Calculated properties

| compound | space group | system | theory | mean atomic volume [Å³ per atom] |
|---|---|---|---|---|
| GeNi6Sn | #187 | - | r2SCAN | 11.8 |
| AgBC4N4 | P-43m | - | SevenNet-0 (machine-learned potential) | 19.5 |
| ZrIr2Zn | P4/mmm | - | BEEF-vdW | 16.0 |
| U2RhC2 | I4/mmm | - | r2SCAN | 15.2 |
| Ti5In2Sb | I4/mmm | - | r2SCAN | 18.3 |
| C5Ta6 | #12 | +2% biaxial strain in the (001) plane | SevenNet-l3i5 (machine-learned potential) | 12.5 |
| SeSiZn | #156 | at 1 GPa | r2SCAN | 18.2 |
| AuCu3NiZr | #160 | - | EAM (force field) | 13.7 |